Simulation summary

- Hf3Pd (P4/mmm): DFT (LDA) cell volume V 75.02 Å³, number of atoms in the cell 4
- Ir2ZnAl (P42/mmc): DFT-r2SCAN volume of the conventional unit cell 215.9 Å³, number of atoms in the cell 16, volume per atom 13.49 Å³
- Te6ICl2 (C2/m): r²SCAN+rVV10 conventional cell volume (36 atoms) 1277 Å³
- Ca15CdGe16O48 (Cm): r²SCANh volume of the unit cell (Z = 2) 1640 Å³, volume per atom 10.25 Å³
- NaGaP (C2/m): DFT-r2SCAN unit cell volume 254.9 Å³, number of atoms in the cell 12
- Sr2AgO4 (I4/mmm): PET-OMat-S (machine-learned potential) unit cell volume (Z = 2) 209.3 Å³
- lanthanum tritelluride (LaTe3) (Cmcm): PBE+D3(BJ) unit-cell volume (16 atoms) 498.9 Å³
- Cd3Zn2S3Te2 (I-4m2): Stillinger-Weber (force field) unit cell volume 522.1 Å³, number of atoms in the cell 20
- Tl2SnAs2S6 (P-3): r²SCAN+rVV10 cell volume 276.9 Å³, number of atoms in the cell 11
- chalcopyrite zinc silicon diphosphide (I-42d): DFT-PBEsol volume of the conventional unit cell 299.7 Å³, number of atoms in the cell 16
- ThHf2O6 (C2/m): DFT-r2SCAN cell volume 261.7 Å³, number of atoms in the cell 18
- NaBiSSe (R3m): PET-OMat-S (machine-learned potential) unit cell volume (hexagonal axes, 12 atoms) 311.9 Å³
- InGaPSb (R3m): optB88-vdW unit cell volume (hexagonal axes) 342.3 Å³, number of formula units Z 3
- Na2SnBr4 (Cmmm): DFT (LDA) unit cell volume (14 atoms) 391.7 Å³
- Na2TiWN4 (I-4): DFT-HSE06 conventional cell volume 236.2 Å³, number of formula units Z 2
- Ge5SSe2Te2 (Cm): DFT (LDA) cell volume 456.0 Å³, number of formula units Z 2, volume per atom 22.80 Å³